Simulation summary

## Al3ClGe3Na4O12 sodalite
DFT (r2SCAN) results
total (electronic + ionic) dielectric constant: 5.0

## Na3PSe4 (P-421c)
DFT (PBEsol) results
remark: doubtful
total (electronic + ionic) dielectric constant: 10.5

## LuS2Tl (R-3m)
r2SCAN+rVV10 results
total (electronic + ionic) dielectric constant: 22.4

## HInO2 (Pnnm), on the lattice of HGaO2
DFT (r2SCAN) results
total (electronic + ionic) dielectric constant: 12.4

## CdCl2 (R-3m), fixed CdBr2 cell
PBE+D3(BJ) results
total (electronic + ionic) dielectric constant: 7.0

## anatase O2Ti (I41/amd), -1.5% biaxial strain parallel to (001)
DFT (PBE) results
total (electronic + ionic) dielectric constant: 46.3
observed: unstrained O2Ti (anatase, I41/amd): static permittivity = 31

## ZnAl2O4 spinel (Fd-3m)
DFT (PBE) results
total (electronic + ionic) dielectric constant: 9.3
observed: static permittivity = 8.5 (ceramic, at 12.3 GHz)

## Ta2O3BrCl3 (Cm)
r2SCAN+D4 results
total (electronic + ionic) dielectric constant: 24.0

## N2ScY (P-4m2)
DFT (PBEsol) results
total (electronic + ionic) dielectric constant: 13.2

## defect chalcopyrite In2Se4Zn, ε_biax = +2.25% in the (001) plane, all other strains zero
DFT (PBEsol) results
remark: doubtful
total (electronic + ionic) dielectric constant: 11.5

## Mg2O6SnTi (R3)
DFT (PBEsol) results
total (electronic + ionic) dielectric constant: 14.8

## monoclinic N3Na
hybrid DFT (HSE06) results
total (electronic + ionic) dielectric constant: 5.2
observed: N3Na (R-3m): static permittivity = 6.4

## NdS2Tl (Fd-3m)
DFT (r2SCAN) results
total (electronic + ionic) dielectric constant: 22.2

## ClFPb (P31m)
r2SCAN+rVV10 results
total (electronic + ionic) dielectric constant: 41.1

## AlGaInN3 (C2/m)
DFT (PBEsol) results
total (electronic + ionic) dielectric constant: 43.3

## olivine-type Al2MgS4
DFT (r2SCAN) results
total (electronic + ionic) dielectric constant: 9.9

## Al2InN4Sc (P3m1), at 4.5 gigapascals
DFT (r2SCAN) results
total (electronic + ionic) dielectric constant: 10.3

## Na2O2 (Immm)
r2SCAN+rVV10 results
total (electronic + ionic) dielectric constant: 4.5

## BeB2O4 (Cc)
hybrid DFT (HSE06) results
total (electronic + ionic) dielectric constant: 6.4

## AlP (F-43m), on the lattice of AlAs
PBE+D3 results
total (electronic + ionic) dielectric constant: 11.1
observed: unstrained AlP (zincblende, F-43m): static permittivity = 9.8

## CN8Si5 (F-43m)
DFT (PBEsol) results
total (electronic + ionic) dielectric constant: 16.9

## AlB2N2P (I-4m2)
DFT (PBEsol) results
remark: doubtful
total (electronic + ionic) dielectric constant: 11.4

## LaLuO3 (P3m1)
DFT (PBEsol) results
total (electronic + ionic) dielectric constant: 21.2
observed: LaLuO3 (perovskite, Pnma): static permittivity = 22 (single crystal)

## SSeZn2 (P3m1), -1% strain applied along the [11-20] axis
r2SCAN+D3(BJ)-ATM results
total (electronic + ionic) dielectric constant: 8.7